DFT results

Task: estimate the r²SCAN+rVV10 result for KVOCl₄ [No. 5].
Answer: energy of formation -1.89 eV per atom

Task: estimate the r2SCAN meta-GGA result for WCoSi [F-43m].
Answer: energy of formation -0.02 eV per atom

Q: What does r2SCAN meta-GGA give for SrMg2Zn2Ga2 [R-3m]?
A: The energy of formation is -0.32 eV per atom.

Task: estimate the r2SCAN meta-GGA result for Ba₂MgIn₃ [No. 8].
Answer: energy of formation -0.54 eV per atom

Q: What does r2SCAN meta-GGA give for ZnWN2 [P63/mmc]?
A: The energy of formation is -0.41 eV per atom.

Task: estimate the r2SCAN meta-GGA result for Chevrel phase InMo₆S₈.
Answer: energy of formation -0.77 eV per atom

Q: What does MACE-MPA-0 (machine-learned potential) give for NaLiZnSe₂ [No. 156]?
A: The energy of formation is -1.01 eV per atom.

Q: What does r2SCAN meta-GGA give for Rb₄Ta₃NbO₁₂ [No. 229]?
A: The energy of formation is -2.83 eV per atom.